We ran DFT (r2SCAN) on NbW3Be8 in P3m1, #156 and found that its ⟨q_Bader⟩(Nb) is 0.67 e, its ⟨q_Bader⟩(W) is -1.54 e and its ⟨q_Bader⟩(Be) is 0.49 e.
When InAlSb2 in P-4m2, #115 is calculated with r2SCAN+rVV10 and r2SCAN (remark: signs depend on the cell's orientation), the piezoelectric modulus d15 is 2.5 pC/N and the piezoelectric modulus d31 is 1.2 pC/N.
We ran DFT (r2SCAN) on CuMg2TeO6 in P1 and found that its conduction-band effective mass is 16.00 mₑ.
When Ag2Zn3Al3 in C2/m is calculated with DFT (r2SCAN), the ρλ figure of merit along the worst transport axis is 22.3 ×10⁻¹⁶ Ω m².
We ran DFT (r2SCAN) on K5Y2Si4O13F in P21/m, #11 and found that its V/N is 15 Å3/atom.
When Au2Ga2S3Se in C2 is calculated with hybrid DFT (HSE06), the crystallographic density Dx is 6.646 g/cm3, the mean nearest-neighbour (NN) spacing is 2.337 Å, the a is 12.12 Å, the b is 5.758 Å, the c-axis length is 5.779 Å and the conventional unit cell angle β is 118.6 deg.
We ran hybrid DFT (HSE06) on the (Ge_Y–Si_Y) defect complex in cubic yttrium oxide and found that its metastable E(2-/-) - E_VBM is 4.74 eV and its metastable E_CBM - E(2-/-) is 0.91 eV.
We ran DFT (r2SCAN) on Ba3PbMgUO9 in P4/nmm, #129 and found that its incompressibility is 117 GPa.
We ran WC on V3C4 in Immm and found that its calculated Eg is 0.0 eV.
We ran DFT (r2SCAN) on Cr3Si-type Nb3Si (under uniaxial strain of +1% in the [110] direction) and found that its near-Fermi-level density of states (DOS, window half-width ≈ 0.2 eV) is 1.291 states/eV per atom, its elastic strain energy is 1.011 meV atom⁻¹ and its axial stress under uniaxial loading (tensile positive) is 1.968 GPa.
We ran r2SCANh on Ba(IO3)2·H2O in C2/c, #15 and found that its calculated Eg is 5.1 eV.
When a (102)-oriented chalcopyrite GaAlAs2 surface in I-42d, #122 (terminated by GaAlAs2 over GaAlAs2, from the bulk band edges) is calculated with DFT (r2SCAN), the valence band maximum below the vacuum level is 5.4 eV.